{"formula": "Zn2Ti3O8", "sg": "P4332", "case": "F on O's site, site 24e at 0.11 0.14 0.39", "xc": "r²SCAN with HSE06 band edges", "remark": "further charges may be stable", "(+/0) defect level above the top of the valence band [eV]": 3.87, "(+/0) defect level below the bottom of the conduction band [eV]": 0.55}
{"formula": "PbB4O7", "sg": "Pmn21", "case": "interstitial H", "xc": "HSE06 hybrid DFT", "(+/-) defect level above the top of the valence band [eV]": 4.15, "(+/-) defect level below the bottom of the conduction band [eV]": 1.48}
{"formula": "monoclinic Ge1 Pd1 S3", "sg": "C2/m", "case": "Sb dopant on a Ge site", "xc": "HSE06 hybrid DFT", "(+/0) defect level above the top of the valence band [eV]": 1.47, "(+/0) defect level below the bottom of the conduction band [eV]": 0.75, "(0/-) defect level above the top of the valence band [eV]": 1.77, "(0/-) defect level below the bottom of the conduction band [eV]": 0.46}
{"formula": "B-type Sc2O3", "sg": "C2/m", "case": "interstitial H", "xc": "r²SCAN with HSE06 band edges", "(+/-) defect level above the top of the valence band [eV]": 3.62, "(+/-) defect level below the bottom of the conduction band [eV]": 1.61}
{"formula": "Sr6YAl(BO3)6", "sg": "R-3", "case": "Zr on Y's site", "xc": "DD-RSH-CAM", "(+/0) defect level above the top of the valence band [eV]": 6.63, "(+/0) defect level below the bottom of the conduction band [eV]": 2.26, "(2-/3-) defect level above the top of the valence band [eV]": 8.10, "(2-/3-) defect level below the bottom of the conduction band [eV]": 0.79}
{"formula": "Sr2Ti3O8", "sg": "C2/m", "case": "Cr on Ti's site, site 4h at 0 0.27 0.5", "xc": "r²SCAN with HSE06 band edges", "(2+/+) defect level above the top of the valence band [eV]": 1.50, "(2+/+) defect level below the bottom of the conduction band [eV]": 2.99, "(+/0) defect level above the top of the valence band [eV]": 2.00, "(+/0) defect level below the bottom of the conduction band [eV]": 2.50, "(0/-) defect level above the top of the valence band [eV]": 2.32, "(0/-) defect level below the bottom of the conduction band [eV]": 2.17}
{"formula": "trigonal O6 Sn1 Ti2", "sg": "P-31m", "case": "Ti vacancy", "xc": "r²SCAN with HSE06 band edges", "remark": "further charges may be stable", "(2+/+) defect level above the top of the valence band [eV]": 0.05, "(2+/+) defect level below the bottom of the conduction band [eV]": 3.43, "(+/0) defect level above the top of the valence band [eV]": 1.36, "(+/0) defect level below the bottom of the conduction band [eV]": 2.11, "(0/2-) defect level above the top of the valence band [eV]": 1.40, "(0/2-) defect level below the bottom of the conduction band [eV]": 2.07}
{"formula": "triclinic CdCON2H4Cl2", "sg": "P-1", "case": "In dopant on a Cd site", "xc": "HSE06 hybrid DFT", "remark": "further charges may be stable", "(+/-) defect level above the top of the valence band [eV]": 3.51, "(+/-) defect level below the bottom of the conduction band [eV]": 1.74}
{"formula": "NaRhZrO4", "sg": "Imma", "case": "Al on Zr's site", "xc": "HSE06 hybrid DFT", "remark": "further charges may be stable", "(0/-) defect level above the top of the valence band [eV]": 0.44, "(0/-) defect level below the bottom of the conduction band [eV]": 2.64}
{"formula": "silicon-nitrogen glass (42.9 at.% Si and 57.1 at.% N)", "case": "S dopant on a Si site, average over sites", "xc": "r2SCAN meta-GGA", "remark": "the same calculation in HSE06 failed its lab check in oxides; a learned potential made the glass", "(2+/+) defect level above the top of the valence band [eV]": 0.33, "(+/0) defect level above the top of the valence band [eV]": -0.13, "(0/-) defect level above the top of the valence band [eV]": 2.09, "(2+/0) defect level above the top of the valence band [eV]": 0.10}
{"formula": "rhombohedral IGZO", "sg": "R3m", "case": "Ta dopant on an In site", "xc": "DD-RSH-CAM", "remark": "further charges may be stable", "(2+/+) defect level above the top of the valence band [eV]": 4.36, "(2+/+) defect level below the bottom of the conduction band [eV]": 0.11, "(+/0) defect level above the top of the valence band [eV]": 4.44, "(+/0) defect level below the bottom of the conduction band [eV]": 0.03}
{"formula": "trigonal Ag2 In1 O4 Sc1", "sg": "P-3m1", "case": "Sn dopant on an In site", "xc": "r²SCAN with HSE06 band edges", "(+/0) defect level above the top of the valence band [eV]": 2.13, "(+/0) defect level below the bottom of the conduction band [eV]": 0.05}
{"formula": "beta-Ga2O3", "sg": "C2/m", "case": "interstitial F", "xc": "DD-RSH-CAM", "(3+/2+) defect level above the top of the valence band [eV]": 1.43, "(3+/2+) defect level below the bottom of the conduction band [eV]": 4.30, "(2+/+) defect level above the top of the valence band [eV]": 2.19, "(2+/+) defect level below the bottom of the conduction band [eV]": 3.54, "(+/-) defect level above the top of the valence band [eV]": 3.01, "(+/-) defect level below the bottom of the conduction band [eV]": 2.72}
{"formula": "orthorhombic Bi2 Mg1 O5", "sg": "Pbca", "case": "Mg vacancy", "xc": "r²SCAN with HSE06 band edges", "remark": "further charges may be stable", "(3+/0) defect level above the top of the valence band [eV]": 0.87, "(3+/0) defect level below the bottom of the conduction band [eV]": 0.79, "(0/2-) defect level above the top of the valence band [eV]": 1.09, "(0/2-) defect level below the bottom of the conduction band [eV]": 0.57}
{"formula": "quartz (silicon dioxide)", "sg": "P3_221", "case": "vacancy–C defect pair (V_O–C_Si)", "xc": "r2SCAN meta-GGA", "remark": "some electrons of C_Si–v_O(-3) may be the host's own; C_Si–v_O(-3) may not be converged", "(2-/3-) defect level above the top of the valence band [eV]": 6.72}
{"formula": "low-pressure magnesium boronitride", "case": "antisite N on the B sublattice", "xc": "HSE06 hybrid DFT", "(2+/+) defect level above the top of the valence band [eV]": 0.50, "(2+/+) defect level below the bottom of the conduction band [eV]": 2.04, "(+/0) defect level above the top of the valence band [eV]": 0.50, "(+/0) defect level below the bottom of the conduction band [eV]": 2.04, "(0/-) defect level above the top of the valence band [eV]": 2.41, "(0/-) defect level below the bottom of the conduction band [eV]": 0.12}
{"formula": "monoclinic C15H12Br2N2O3", "sg": "Cc", "case": "H vacancy, 4a (0.25, 0.03, 0.76)", "xc": "HSE06 hybrid DFT", "remark": "further charges may be stable", "(0/-) defect level above the top of the valence band [eV]": 1.64, "(0/-) defect level below the bottom of the conduction band [eV]": 1.55}
{"formula": "trigonal calcium magnesium nitride", "sg": "P-3m1", "case": "Ca self-interstitial", "xc": "HSE06 hybrid DFT", "remark": "further charges may be stable", "(2+/+) defect level above the top of the valence band [eV]": 3.19, "(2+/+) defect level below the bottom of the conduction band [eV]": 0.06, "(+/0) defect level above the top of the valence band [eV]": 3.24, "(+/0) defect level below the bottom of the conduction band [eV]": 0.01}
{"formula": "orthorhombic As2 O6 S1", "sg": "P2_12_12", "case": "Cl dopant on an O site, 4c lattice site at (0.12, 0.09, 0.37) in reduced coordinates", "xc": "r²SCAN+rVV10 with HSE06 band edges", "(+/-) defect level above the top of the valence band [eV]": 2.38, "(+/-) defect level below the bottom of the conduction band [eV]": 3.41}
{"formula": "Al–O glass (40 at.% Al and 60 at.% O)", "case": "interstitial Au, average over sites", "xc": "r2SCAN meta-GGA", "remark": "the same calculation in HSE06 failed its lab check; a learned potential made the glass", "(3+/2+) defect level above the top of the valence band [eV]": 0.11, "(2+/+) defect level above the top of the valence band [eV]": 0.07, "(+/0) defect level above the top of the valence band [eV]": 2.55, "(0/-) defect level above the top of the valence band [eV]": 2.20, "(3+/+) defect level above the top of the valence band [eV]": 0.09, "(+/-) defect level above the top of the valence band [eV]": 2.38}
{"formula": "hexagonal Ag1 Cu1 Ga2 O4", "sg": "P-6m2", "case": "antisite Ga on the Cu sublattice", "xc": "DD-RSH-CAM", "remark": "further charges may be stable", "(2+/+) defect level above the top of the valence band [eV]": 0.56, "(2+/+) defect level below the bottom of the conduction band [eV]": 1.72, "(+/0) defect level above the top of the valence band [eV]": 2.05, "(+/0) defect level below the bottom of the conduction band [eV]": 0.23}
{"formula": "tetragonal lanthanum oxide fluoride", "sg": "P4/nmm", "case": "antisite O on the F sublattice", "xc": "DD-RSH-CAM", "remark": "further charges may be stable", "(0/-) defect level above the top of the valence band [eV]": 2.50, "(0/-) defect level below the bottom of the conduction band [eV]": 5.56}
{"formula": "hexagonal Bi1 O19 Ta7", "sg": "P-6c2", "case": "Ni dopant on a Ta site, 2c site (1/3, 2/3, 0)", "xc": "r²SCAN with HSE06 band edges", "remark": "further charges may be stable", "(-/2-) defect level above the top of the valence band [eV]": 1.38, "(-/2-) defect level below the bottom of the conduction band [eV]": 3.04}
{"formula": "hexagonal magnesium carbodiimide", "sg": "P6_3/mmc", "case": "N vacancy", "xc": "DD-RSH-CAM", "(+/0) defect level above the top of the valence band [eV]": 5.12, "(+/0) defect level below the bottom of the conduction band [eV]": 1.49, "(0/-) defect level above the top of the valence band [eV]": 5.37, "(0/-) defect level below the bottom of the conduction band [eV]": 1.24, "(-/2-) defect level above the top of the valence band [eV]": 5.66, "(-/2-) defect level below the bottom of the conduction band [eV]": 0.95}
{"formula": "orthorhombic zinc gallium oxide", "sg": "Imma", "case": "Zn self-interstitial", "xc": "HSE06 hybrid DFT", "remark": "further charges may be stable", "(2+/+) defect level above the top of the valence band [eV]": 3.25, "(2+/+) defect level below the bottom of the conduction band [eV]": 0.11, "(+/0) defect level above the top of the valence band [eV]": 3.34, "(+/0) defect level below the bottom of the conduction band [eV]": 0.03}
{"formula": "monoclinic Al2 As3 K3", "sg": "P2_1/m", "case": "Si dopant on an Al site", "xc": "DD-RSH-CAM", "(+/0) defect level above the top of the valence band [eV]": 1.84, "(+/0) defect level below the bottom of the conduction band [eV]": 0.64, "(0/-) defect level above the top of the valence band [eV]": 1.97, "(0/-) defect level below the bottom of the conduction band [eV]": 0.51}
{"formula": "rhombohedral Al1 Ga1 O3", "sg": "R32", "case": "Pm dopant on a Ga site", "xc": "r²SCAN with HSE06 band edges", "remark": "further charges may be stable; 4f levels left out", "(+/0) defect level above the top of the valence band [eV]": 1.09, "(+/0) defect level below the bottom of the conduction band [eV]": 4.93}
{"formula": "gamma-InSe", "sg": "R3m", "case": "Br on Se's site, site 3a at 0 0 0.28", "xc": "HSE06 hybrid DFT", "(+/0) defect level above the top of the valence band [eV]": 1.13, "(+/0) defect level below the bottom of the conduction band [eV]": 0.02}
{"formula": "trigonal tungsten sulfide selenide", "sg": "P-3m1", "case": "Se vacancy", "xc": "DD-RSH-CAM", "(0/-) defect level above the top of the valence band [eV]": 1.15, "(0/-) defect level below the bottom of the conduction band [eV]": 0.25}
{"formula": "monoclinic Cu2 Mg1 S1 Si1 Te3", "sg": "Cm", "case": "F dopant on a Te site, Wyckoff position 4b at (0.13, 0.24, 0.74)", "xc": "HSE06 hybrid DFT", "(+/-) defect level above the top of the valence band [eV]": 0.98, "(+/-) defect level below the bottom of the conduction band [eV]": 0.74}
{"formula": "C2H4CdN8O2", "sg": "P-1", "case": "N vacancy, site 2i at 0.24 0.89 1.0", "xc": "DD-RSH-CAM", "(+/0) defect level above the top of the valence band [eV]": 1.57, "(+/0) defect level below the bottom of the conduction band [eV]": 4.96, "(0/-) defect level above the top of the valence band [eV]": 4.33, "(0/-) defect level below the bottom of the conduction band [eV]": 2.20}
{"formula": "Cu2CdGeTeS3", "sg": "Cm", "case": "Fe on Cu's site", "xc": "r²SCAN with HSE06 band edges", "(+/0) defect level above the top of the valence band [eV]": 0.92, "(+/0) defect level below the bottom of the conduction band [eV]": 0.28}